[MACE-MPA-0 (machine-learned potential)] rhombohedral SnZn₄SSe₄ (R3m, no. 160) (remark: without LO-TO splitting): highest optical phonon frequency at Γ = 282 cm-1
[PET-OMat-S (machine-learned potential)] rhombohedral H₆NiO₃F₃ (R3m, no. 160) (remark: without LO-TO splitting): highest optical phonon frequency at Γ = 3125 cm-1